First-principles data

Crystal & Space group & System & Functional & Remark & Result \\
\hline
melt-quenched amorphous AlMgO$_{x}$N$_{y}$ (Al:Mg = 70:30, O:N = 91:9) & - & - & r²SCAN+rVV10 & a learned potential made the glass & mass density (ρ) 3.006 g cm⁻³; Young's modulus (Y) 142.860 GPa; average cation coordination number 4.419; mean bond length ⟨d⟩ 1.874 Å; ΔE$_{f}$ -2.958 eV/atom \\
Fr2Rb3H5 & C2/m & - & r²SCAN+rVV10 & - & mean atoms-in-molecules (AIM) charge on Fr 0.76 e; mean atoms-in-molecules (AIM) charge on Rb 0.77 e; mean atoms-in-molecules (AIM) charge on H -0.76 e \\
CsBi$_{4}$F$_{13}$ & I$\bar{4}$ & - & r²SCAN shifted to the HSE06 gap & - & long-wavelength refractive index 1.73; high-frequency dielectric constant 3.00; refractive index n (λ = 589 nm) 1.76; long-wavelength Δn 0.004; optical anisotropy Δn (589 nm) 0.003; Abbe's number 46 \\
InSiTe & R$\bar{3}$m & tellurium vacancy, at the allowed chemical potentials that minimize its formation energy & r²SCAN+rVV10 with HSE06 band edges & - & defect formation energy ΔH$_{D}$,q (q = +1, E$_{F}$ = E$_{V}$) 1.16 eV; defect formation energy ΔH$_{D}$,q (q = 0, E$_{F}$ = E$_{V}$) 0.63 eV; defect formation energy ΔH$_{D}$,q (q = -1, E$_{F}$ = E$_{V}$) 1.44 eV; defect formation energy ΔH$_{D}$,q (q = -2, E$_{F}$ = E$_{V}$) 2.53 eV \\